Computed values

Compound	Method	Remark	Total thermal conductivity κ at room temperature [W/mK]	κe at room temperature [W/mK]	Phonon contribution to the thermal conductivity at room temperature [W/mK]
amorphous Ta₆₆N₃₄	r2SCAN	a learned potential made the glass; some cells are partly ordered; this method failed its lab check	3.53	3.03	0.51